DFT results

Compound, Space group, Functional, Result
LaHfRh, P4/nmm, r2SCAN meta-GGA, nearest-neighbour Hf–Rh distance 2.67 Å; nearest-neighbour La–Rh distance 2.83 Å
Hf2Au2H, P-4m2, r2SCAN meta-GGA, calculated VBM–CBM gap 0.00 eV
MnSeAt, Pmmn, HSE06 hybrid DFT, calculated single-spin-channel band gap 2.54 eV
LiCu3MnSe4, P-43m, r2SCAN meta-GGA, nearest-neighbour Mn–Se distance 2.41 Å; nearest-neighbour Cu–Se distance 2.44 Å; nearest-neighbour Li–Se distance 2.50 Å